Formula	Space group	Functional	Result
Ba2InTaO6	Fm-3m, no. 225	r2SCANh	cell volume 568.8 Å³; number of atoms in the cell 40; volume per atom 14.22 Å³
Li2SbNbO6	R3, no. 146	PBEsol	cell volume (hexagonal axes, Z = 3) 312.8 Å³; volume per atom 10.43 Å³
La3GaO6	Cmc21, no. 36	r²SCAN	cell volume (Z = 4) 632.4 Å³
TlAg4In3S8	P-4m2, no. 115	r2SCAN+rVV10	cell volume 390.9 Å³; number of atoms in the cell 16
Sc5HfP6	C2/m, no. 12	r²SCAN	cell volume (Z = 2) 445.7 Å³; volume per atom 18.57 Å³
TlGaO3	C2/m, no. 12	HSE06	cell volume (20 atoms) 265.4 Å³
Y9Zn2Ga	Cmmm	PET-MAD-S 1.6 (machine-learned potential)	cell volume 676.0 Å³; number of formula units Z 2
Fe4Pt5Ni	P4/mmm	PBEsol	cell volume 132.8 Å³; number of atoms in the cell 10
C3H5As3O8	Cmc21, no. 36	HSE06+D3(BJ)	cell volume 846.3 Å³; number of atoms in the cell 76
TaNiH	Amm2, no. 38	PBEsol	cell volume 59.66 Å³; number of atoms in the cell 6
ZrMoP	Pnma, no. 62	r²SCAN	cell volume (Z = 4) 192.8 Å³
Li2Mg4O5	R-3m, no. 166	HSE06	cell volume (hexagonal axes) 294.4 Å³; number of formula units Z 3; volume per atom 8.920 Å³
BaSrAl4	Imm2, no. 44	PBEsol	cell volume 303.7 Å³; number of atoms in the cell 12; volume per atom 25.31 Å³
MgAgZn2	I-4m2, no. 119	r²SCAN	cell volume 128.4 Å³; number of atoms in the cell 8
V2CSn MAX phase	P63/mmc	HSE06	cell volume (Z = 2) 106.3 Å³; volume per atom 13.29 Å³
In3GeO6	Cmc21, no. 36	r²SCAN	cell volume 517.6 Å³; number of formula units Z 4; volume per atom 12.94 Å³